Calculated properties

We ran DFT-r2SCAN on LaRuZn (space group P2_1/c, monoclinic) and found that its reflectance at 450 nm is 54 %, its reflectance at 550 nm is 55 %, its reflectance at 633 nm is 59 % and its reflectance at 650 nm is 59 %. When La2Ag (space group I4/mmm) is calculated with DFT-r2SCAN, the reflectance at 450 nm is 56 %, the reflectance at 550 nm is 60 %, the reflectance at 633 nm is 64 % and the reflectance at 650 nm is 63 %. When Rh4Sn3Sb (space group Pm) is calculated with DFT-r2SCAN, the reflectance at 450 nm is 46 %, the reflectance at 550 nm is 52 %, the reflectance at 633 nm is 55 % and the reflectance at 650 nm is 54 %. We ran DFT-r2SCAN on Mn2RuIr (space group P4/mmm, tetragonal) and found that its reflectance at 450 nm is 68 %, its reflectance at 550 nm is 65 %, its reflectance at 633 nm is 62 % and its reflectance at 650 nm is 62 %.